Computed values

Fm-3m Au(111) on R-3c LaAlO3(11-20) by r2SCAN+rVV10 (remark: this method failed a lab check: work of separation) => work of separation 0.815 J/m²
G-phase Co₁₆Hf₆Si₇(1 1 1) surface, outermost layer 3 Co, subsurface 3 Hf by r²SCAN => work function 4.0 eV
vanadium(II) selenide (VSe) (No. 194) by r²SCAN => rms displacement along one axis at 0 K (V) 0.045 Å, rms displacement along one axis at 0 K (Se) 0.039 Å
KCaSiO3(OH) (P21) by r²SCAN => quadrupole coupling size (Ca) 3.29 MHz, highest NQR line (Ca) 0.679 MHz, field gradient Vzz (H) 2.12 ×10²¹ V/m², field gradient's asymmetry (H) 0.10, quadrupole coupling size (H) 0.146 MHz, highest NQR line (H) 0.113 MHz